Simulation summary

r²SCANh, of the electrons alone, at long wavelengths run on Tl3NbO4 in Imm2, No. 44 finished: birefringence magnitude = 0.033, index of refraction = 2.139
r²SCANh, of the electrons alone, at long wavelengths run on LuBiO3 in R3c, No. 161 finished: birefringence magnitude = 0.028, index of refraction = 2.153
r²SCAN, of the electrons alone, at long wavelengths run on Mg2ZnAs2 in P3m1, No. 156 finished: birefringence magnitude = 0.072, index of refraction = 3.291
r²SCAN, of the electrons alone, at long wavelengths run on Na2MgSnS4 in P2/m, No. 10 finished: birefringence magnitude = 0.290, index of refraction = 2.278
r²SCAN, of the electrons alone, at long wavelengths run on ordered Mg0.5Zn0.5O in Pmc2_1, No. 26 finished: birefringence magnitude = 0.029, index of refraction = 1.841